Calculations on CuIn₃Te₅ (space group P1) with r²SCAN+rVV10 yield a net magnetisation of 0.00 μB per formula unit.
With PBEsol, we obtain for Nb₂MoIr₃Co₆ (space group Pmmm) a total spin moment of 0.26 μB per formula unit.
With rev-vdW-DF2, we obtain for copper(II) bromide (space group P3̄m1) (remark: another spin order may be lower) a net magnetic moment of 0.99 μB per formula unit.
Calculations on BaNiRuSb₂ (space group P4/nmm) with r2SCAN yield a total magnetic moment of 0.00 μB per formula unit.
With r2SCAN, we obtain for Y2ScAg (space group Imm2) a magnetic moment of 0.00 μB per formula unit.
With PBE, we obtain for Li8Pd9Pb3 (space group C2/m) a total magnetic moment of 0.00 μB/formula unit.
With r2SCAN, we obtain for Sc3Zr2N4 (space group R-3m) a magnetic moment per formula unit of 0.00 μB.
With r2SCAN, we obtain for Hf₂TaMoC₄ (space group P6₃/mmc) a net moment of 0.00 μB/formula unit.
Calculations on TiVO₄ (space group C2/m) with PBEsol+SOC yield a total magnetic moment of 1.00 μB/formula unit.
With PBEsol, we obtain for Cr2P2O7 (space group C2/m) (remark: not the ground state) a magnetic moment per formula unit of 8.00 μB.
Calculations on FeV₃S₆ (space group P6₃22) with r2SCAN yield a total magnetic moment per formula unit of 0.00 μB.
With r²SCAN+U, we obtain for copper dichromate (space group P1) a total magnetic moment per formula unit of 0.00 μB.